Computed values

Cs2NaInF6 double perovskite by HSE06 => conventional cell volume (40 atoms) 722.8 Å³
Zn2PbS3 (P-3m1, trigonal) by PBEsol => volume of the conventional unit cell 111.8 Å³, number of atoms in the cell 6
Na2LaInSe4 (P2/m, monoclinic) by r2SCAN => cell volume V 210.7 Å³, number of formula units Z 1
In2AlAs3 (Cmc2_1, orthorhombic) by r2SCAN => conventional cell volume (Z = 4) 634.4 Å³
CsSrSi2NH6F22 (P1, triclinic) by r2SCAN => unit cell volume 436.3 Å³, number of formula units Z 1
MgAg2Cd (Fm-3m, cubic) by LDA => volume of the unit cell 272.8 Å³, number of formula units Z 4
MgPd2In2Sn (R3m) by r2SCAN => unit-cell volume (hexagonal axes) 385.0 Å³, number of formula units Z 3
Nb4Mn (I4/m) by PET-MAD-S 1.6 (machine-learned potential) => cell volume V 165.5 Å³, number of formula units Z 2
GeSi4Se6 (F-43m) by r2SCAN => volume of the unit cell (44 atoms) 1210 Å³
ZrAuIn (P-62m) by r2SCAN+rVV10 => unit cell volume (Z = 3) 181.1 Å³
TaNbO5 (P4/nmm, tetragonal) by HSE06 => cell volume V 197.6 Å³, number of atoms in the cell 14
Rb2NbVBr6 (P-6m2, hexagonal) by r2SCAN+U+rVV10 => unit cell volume (20 atoms) 598.2 Å³
KLiZnS2 (I-4m2, tetragonal) by LDA => unit cell volume (Z = 2) 188.9 Å³
Si4C3Ge (Amm2, orthorhombic) by PBEsol => volume of the conventional unit cell (Z = 2) 200.2 Å³
Au5Pd (P4/mmm, tetragonal) by HSE06 => unit cell volume (Z = 1) 102.7 Å³, volume per atom 17.11 Å³
LaPt2Ge2 (I4/mmm, tetragonal) by rev-vdW-DF2 => cell volume (Z = 2) 201.5 Å³